Formula & Space group & Functional & Remark & Result \\
\hline
Tm₂SiI₂ & R-3m, rhombohedral & optB86b-vdW & - & volume of the unit cell (hexagonal axes, Z = 3) 461.6 Å³ \\
Rb₂MnS₂ & Ibam, orthorhombic & DFT (r2SCAN) & not the ground state & volume of the unit cell (20 atoms) 599.8 Å³ \\
In₃AlN₃P & P3m1, trigonal & PET-OMAD-S (machine-learned potential) & - & volume of the unit cell (8 atoms) 129.6 Å³ \\
MgZn₃SSe₃ & Pmm2, orthorhombic & DFT-PBEsol & - & volume of the unit cell 179.1 Å³; number of formula units Z 1; volume per atom 22.39 Å³ \\
Zn3Mn9O16 & P-4m2 & r²SCAN+rVV10 & - & volume of the unit cell (28 atoms) 300.4 Å³ \\
Ba₂EuTaO₆ & I4/m, tetragonal & DFT (r2SCAN) & - & volume of the unit cell 309.2 Å³; number of atoms in the cell 20 \\
LiSc & P4mm & DFT-PBEsol & - & volume of the unit cell (Z = 4) 170.7 Å³ \\
B3 zinc(II) oxide & - & rigid-ion Morse (force field) & - & volume of the unit cell 93.24 Å³; number of atoms in the cell 8; volume per atom 11.66 Å³ \\
AgPSnS₄ & Imma, orthorhombic & DFT (r2SCAN) & - & volume of the unit cell 594.3 Å³; number of atoms in the cell 28 \\
NiZrN₂ & R-3m, rhombohedral & DFT (r2SCAN) & - & volume of the unit cell (hexagonal axes, 12 atoms) 127.6 Å³ \\
TiNb₂Al & P4₂/mmc, tetragonal & DFT (r2SCAN) & - & volume of the unit cell 137.4 Å³; number of formula units Z 2 \\
Nb₇Fe₃B₈ & P6/mmm, hexagonal & DFT (r2SCAN) & - & volume of the unit cell 198.7 Å³; number of formula units Z 1; volume per atom 11.04 Å³ \\